Computed values

ordered Sn0.5Ge0.5O (P4/nmm) | rev-vdW-DF2 | unit cell volume: 129.1 Å³ | number of atoms in the cell: 8
In13P11S3 (P3) | r2SCAN+rVV10 | unit-cell volume: 1388 Å³ | number of atoms in the cell: 54 | volume per atom: 25.71 Å³
In2GaAlP3As (Cm) | r2SCAN | unit cell volume: 376.7 Å³ | number of atoms in the cell: 16
Mn2MgH (I-4m2) | r2SCAN | unit-cell volume: 106.1 Å³ | number of atoms in the cell: 8
GdPd3B (Pm-3m) | PBEsol | unit-cell volume: 78.17 Å³ | number of formula units Z: 1
Mn3NaK4Br12 (Im-3m) | r2SCAN+U+rVV10 | unit cell volume: 1202 Å³ | number of formula units Z: 2 | volume per atom: 30.06 Å³
WMoTl2SrO8 (R3m) | r2SCAN | unit-cell volume (hexagonal axes): 685.1 Å³ | number of formula units Z: 3
PbBaBO3Br (P3) | optB88-vdW | cell volume V: 156.2 Å³ | number of formula units Z: 1 | volume per atom: 22.32 Å³
TaScSbP (P-6m2) | PET-MAD-S 1.6 (machine-learned potential) | unit cell volume (16 atoms): 321.5 Å³
In2BPAs2 (I-4m2) | PBEsol | cell volume: 262.4 Å³ | number of formula units Z: 2 | volume per atom: 21.87 Å³
KLuI4 (P2/c) | HSEsol | cell volume (12 atoms): 538.0 Å³
ThCa2Te4 (Cmmm) | r2SCAN | conventional cell volume (14 atoms): 522.0 Å³
SnCoAg2 (Pm) | SevenNet-0 (machine-learned potential) (remark: doubtful: it relaxed to a cell whose proportions differ from the given one's by over 8%) | unit cell volume: 142.2 Å³ | number of atoms in the cell: 8
Ni2BaSi2N (I4/mmm) | r2SCAN+rVV10 | volume of the conventional unit cell: 184.5 Å³ | number of formula units Z: 2
NiPd2Pt3Co4 (P4/mmm) | MACE-MPA-0 (machine-learned potential) | unit cell volume (Z = 1): 134.7 Å³
Hf2ZnC (P63/mmc) | r2SCAN | volume of the unit cell: 130.3 Å³ | number of formula units Z: 2